Compound & Symmetry & System & Method & Remark & Result & experiment \\
\hline
cubic Ti$_2$MoAl intermetallic & Fm$\bar{3}$m & - & PBEsol with the coupling to phonons & - & γ 11.35 mJ/(mol K²) & - \\
famatinite-type In$_{0.25}$Ga$_{0.75}$P & - & constrained to the InAl$_3$P$_4$ lattice & SCAN & - & calculated minimum direct band gap 1.751 eV & - \\
hexagonal iron scandium gallium selenide (Fe$_3$Sc$_2$Ga$_3$Se$_{12}$) & P6$_3$ & - & DFT-r2SCAN & - & theoretical density 4.68 g/cm^3; E$_{coh}$ 3.88 eV atom⁻¹ & - \\
NiAl5 & P4/mmm & - & WC & - & electronic DOS in a window of about ±0.2 eV centered on the Fermi energy 0.379 states/eV per atom & - \\
orthorhombic LaMnCo$_4$ intermetallic & Cmmm & - & DFT-r2SCAN & - & heat of formation -0.02 eV atom⁻¹ & - \\
monoclinic Mg$_3$SbAs & C2/m & - & DFT-PBEsol & - & mean Sb–neighbor distance (7 nearest neighbors) 2.897 Å; mean As–neighbor distance (7 nearest neighbors) 2.823 Å & - \\
tetragonal hafnium tantalum carbide (HfTaC$_2$) & P4/nmm & - & DFT-PBEsol & - & theoretical density 13.81 g/cm^3; avg. NN distance r$_{NN}$ 2.217 Å; cell parameter a 3.196 Å; cell length c 9.028 Å; mean Ta-site bond distance (CN = 6) 2.243 Å & Ta0.5Hf0.5C (alloy, rock salt, Fm-3m): density = 13.6 g/cm³ (X-ray diffraction) \\
tetragonal TiSiO$_4$ & I$\bar{4}$ & +1% (110) biaxial strain, out-of-plane dimension fixed & DFT-PBE & doubtful & hole effective mass (harmonic mean over directions) 1.678 m_e & - \\